| compound | space group | functional | result |
|---|---|---|---|
| AuHI | No. 69 | r2SCAN+rVV10 | cell volume (Z = 8) 555.8 Å³ |
| niobium pentoxide | No. 55 | HSE06 hybrid DFT | conventional cell volume 170.8 Å³; number of atoms in the cell 14; volume per atom 12.20 Å³ |
| Ba4AsCl5 | No. 71 | GGA-PBEsol | cell volume (20 atoms) 701.2 Å³ |
| Ba2NiScGeO3 | No. 129 | r2SCAN+rVV10 | volume of the conventional unit cell 281.8 Å³; number of atoms in the cell 16 |
| TaNbAu3 | No. 63 | PET-OMAD-S (machine-learned potential) | unit cell volume (20 atoms) 338.9 Å³ |
| PtPdCu3 | No. 44 | MACE-MPA-0 (machine-learned potential) | conventional cell volume 135.5 Å³; number of atoms in the cell 10 |
| CuIrGeS4 | Imma | r2SCAN+D3(BJ) | cell volume (28 atoms) 479.3 Å³ |
| VCo2Sn | No. 225 | GGA-PBE | volume of the conventional unit cell (Z = 4) 218.0 Å³ |
| half-Heusler ZrRhSb | - | r2SCAN meta-GGA | conventional cell volume 249.6 Å³; number of formula units Z 4 |
| FeRhIr | No. 156 | r2SCAN meta-GGA | unit cell volume 40.56 Å³; number of atoms in the cell 3 |
| ZrNCl | R-3m | rev-vdW-DF2 | volume of the conventional unit cell (hexagonal axes) 312.7 Å³; number of formula units Z 6; volume per atom 17.37 Å³ |
| CsMgSbF6 | No. 216 | HSE06 hybrid DFT | unit cell volume 625.0 Å³; number of atoms in the cell 36; volume per atom 17.36 Å³ |
| TiMoBr2Cl4 | C2/m | r2SCAN+U+rVV10 | unit cell volume (32 atoms) 834.2 Å³; volume per atom 26.07 Å³ |
| YRe2Os2B4 | P-4 | GGA-PBE | volume of the conventional unit cell (Z = 2) 230.9 Å³ |
| TaNbS4 | P-6m2 | r2SCAN+D3(BJ) | cell volume V (6 atoms) 117.2 Å³ |
| CsK2Sc9Te12 | No. 12 | r2SCAN+rVV10 | cell volume (48 atoms) 1409 Å³; volume per atom 29.36 Å³ |
| copper gallium sulfide | No. 123 | r2SCAN+rVV10 | unit cell volume 62.00 Å³; number of formula units Z 1; volume per atom 15.50 Å³ |
| Ir2PbGe | P-6m2 | r2SCAN+SOC | unit cell volume 74.55 Å³; number of atoms in the cell 4 |
| Ir | Fd-3m | r2SCAN meta-GGA | volume of the conventional unit cell 366.8 Å³; number of atoms in the cell 24; volume per atom 15.28 Å³ |
| Fr2BaCl4 | I4/mmm | GGA-PBEsol | conventional cell volume (14 atoms) 608.0 Å³ |
| AlN | Fm-3m | r2SCAN meta-GGA | unit cell volume 65.84 Å³; number of formula units Z 4 |
| Y2AlInCl8 | P-1 | r2SCAN+rVV10 | volume of the conventional unit cell 334.7 Å³; number of atoms in the cell 12; volume per atom 27.90 Å³ |
| LaPd4CuIn2 | No. 166 | r2SCAN meta-GGA | cell volume (hexagonal axes, 24 atoms) 455.5 Å³ |
| silver antimony selenide | No. 62 | MACE-MPA-0+D3(BJ) (machine-learned potential) | volume of the conventional unit cell 418.7 Å³; number of atoms in the cell 16; volume per atom 26.17 Å³ |